Computed values

Task: estimate the r²SCAN+rVV10 result for C₁₂H₂₁NO₂ (Cc).
Answer: electrons per atom (filled shells, N 2p) 3.5 and band centre from the valence band top (filled shells, N 2p) -2.39 eV

Task: estimate the r2SCAN result for Ga₃PdCa₄ (Pmm2).
Answer: electrons per atom (filled shells, Pd 4d) 9.6, band centre from the Fermi level (filled shells, Pd 4d) -3.23 eV, electrons per atom (filled shells, Ga 4s) 1.5, band centre from the Fermi level (filled shells, Ga 4s) -6.01 eV, electrons per atom (filled shells, Ga 4p) 2.9 and band centre from the Fermi level (filled shells, Ga 4p) -1.68 eV

Q: What does r²SCAN+rVV10 give for C₁₃H₁₇ClN₄O (P1̄)?
A: The electrons per atom (filled shells, C 2p) is 2.7, the band centre from the valence band top (filled shells, C 2p) is -4.84 eV, the electrons per atom (filled shells, H 1s) is 0.6, the band centre from the valence band top (filled shells, H 1s) is -5.32 eV, the electrons per atom (filled shells, O 2p) is 4.6 and the band centre from the valence band top (filled shells, O 2p) is -3.12 eV.

Task: estimate the r2SCAN result for AlAu₆Cu₂ (C2/m).
Answer: electrons per atom (filled shells, Cu 3d) 9.8, band centre from the Fermi level (filled shells, Cu 3d) -2.56 eV, electrons per atom (filled shells, Au 5d) 9.7, band centre from the Fermi level (filled shells, Au 5d) -4.90 eV, electrons per atom (filled shells, Al 3p) 2.6 and band centre from the Fermi level (filled shells, Al 3p) -4.60 eV

Q: What does r²SCAN+U give for sodium cobalt phosphate (Pnma)?
A: The electrons per atom (filled shells, Co 3d) is 7.2, the band centre from the valence band top (filled shells, Co 3d) is -2.35 eV, the electrons per atom (filled shells, P 3p) is 1.1, the band centre from the valence band top (filled shells, P 3p) is -5.54 eV, the electrons per atom (filled shells, O 2p) is 5.1 and the band centre from the valence band top (filled shells, O 2p) is -3.29 eV.

Task: estimate the r2SCAN result for GaZnRhCr (F4̄3m).
Answer: electrons per atom (filled shells, Cr 3d) 5.2, band centre from the Fermi level (filled shells, Cr 3d) -1.97 eV, electrons per atom (filled shells, Rh 4d) 8.5, band centre from the Fermi level (filled shells, Rh 4d) -2.63 eV, electrons per atom (filled shells, Zn 3d) 9.9 and band centre from the Fermi level (filled shells, Zn 3d) -7.38 eV

Task: estimate the r²SCAN+rVV10 result for BiAs₃S₆ (P2₁/m).
Answer: electrons per atom (filled shells, Bi 6s) 1.9, band centre from the valence band top (filled shells, Bi 6s) -10.29 eV, electrons per atom (filled shells, Bi 6p) 2.2, electrons per atom (filled shells, As 4s) 1.9, band centre from the valence band top (filled shells, As 4s) -10.13 eV and electrons per atom (filled shells, As 4p) 2.6

Task: estimate the r²SCAN+rVV10 result for titanium disulfide (R3̄m).
Answer: electrons per atom (filled shells, Ti 3d) 2.6, electrons per atom (filled shells, S 3p) 4.5 and band centre from the valence band top (filled shells, S 3p) -2.99 eV